At the r²SCAN level, Fe₂Cu₂Sr₃O₅Se₂ in #139 shows a formation energy of -1.93 eV/atom. At the r²SCAN+rVV10 level, C₇H₈ClNO₂ in #14 shows a formation energy of -0.39 eV/atom. According to r²SCAN, ZnPdNb in #63 has a formation energy of -0.33 eV/atom. According to r²SCAN+rVV10, In₄CdSb₄S in #160 has a formation energy of -0.28 eV/atom. At the r²SCAN level, Pt₅Ir₄Rh₄ in #87 shows a formation energy of -0.01 eV/atom. According to PET-MAD-S 1.6 (machine-learned potential), Pb5SnSe3S3 in P4/mmm has a formation energy of -0.64 eV/atom. At the r²SCAN level, Sn₃AuSr₃ in #12 shows a formation energy of -0.79 eV/atom. At the r²SCAN+rVV10 level, YHBrI in P-3m1 shows a formation energy of -1.76 eV/atom. At the r²SCAN+rVV10 level, Tm₂NdNa₃Te₆ in #12 shows a formation energy of -1.55 eV/atom. At the r²SCAN level, Sn₂Co₂Cu₂AuAg in #47 (2 + 2 superlattice) shows a formation energy of 0.19 eV/atom. At the vdW-DF-cx level, RuCoTi₂Si₂ in #160 (remark: doubtful: it includes the strain energy of another functional's geometry) shows a formation energy of -0.36 eV/atom. According to r²SCAN+D3(BJ), SnZr₂S₂Se₄ in #156 has a formation energy of -1.27 eV/atom. At the r²SCAN+rVV10 level, AgTl₅S₈ in #81 shows a formation energy of -0.17 eV/atom. At the r²SCAN level, CdMg₂K₃H₉ in #164 shows a formation energy of -0.27 eV/atom. According to r²SCAN, ordered ScPtPdZn₀.₅Cd₀.₅ in #115 (1 + 1 superlattice) has a formation energy of -0.90 eV/atom. According to r²SCAN+rVV10, orthorhombic Bi2Se3 in Pnma has a formation energy of -0.43 eV/atom. When Bi2Se3 (R-3m) is measured, the formation enthalpy is -139.95 kJ/mol, or -0.2901 eV/atom.